triclinic SeS (selenium monosulfide) [P1] by r2SCAN+rVV10 => volume 25.7 Å³ per atom
tetragonal Au1 Mg1 Y2 [P4/mmm] by LDA+SOC => density of states within about 0.2 eV of the Fermi level 0.911 states/eV per atom, mean Fermi velocity 3.185 10⁵ m/s
trigonal As2 Ba1 Pd2 Sr1 [P-3m1] by r2SCAN+rVV10 => states at the Fermi level 0.65 per eV per atom
HgThF6 [Fm-3m] by r2SCAN => electron effective mass 1.20 electron masses